Computed values

Ca3Ge in Pm-3m; DFT (r2SCAN); total magnetic moment per formula unit: 0.00 μB
Be₂SiC₂ in Ibca; DFT (r2SCAN); magnetic moment: 0.00 μB per formula unit
zirconium selenite in P2₁/c; r²SCAN+rVV10; total magnetic moment: 0.00 μB/formula unit
Co₃Mn₄O₈ in R-3m; r²SCAN+U; total magnetic moment per formula unit: 9.0 μB
NbFe₃B₂ in P6/mmm; DFT (PBE); net magnetic moment: 0.91 μB per formula unit
Mo2Ni3Si in R-3m; DFT (r2SCAN); total magnetic moment: 1.17 μB/formula unit
La3SiTe2 in Fddd; r²SCAN+rVV10; net magnetic moment: 0.00 μB per formula unit
Ru₃AlSb₄ in R-3m; r²SCAN+rVV10; magnetic moment: 0.00 μB/formula unit
LaPdFeGe₂ in F222; DFT (r2SCAN); net moment: 0.00 μB/formula unit
CuGa₅Ti₂O₁₂ in Pbam; DFT (r2SCAN); net moment: 0.00 μB per formula unit
Gd₃(BO₃)₂F₃ in C2/c; DFT (r2SCAN); total spin moment per formula unit: 7.0 μB
RuPt₄Ni₃ in I4/mmm; AM05 (remark: another spin order may be lower); magnetic moment: 2.60 μB/formula unit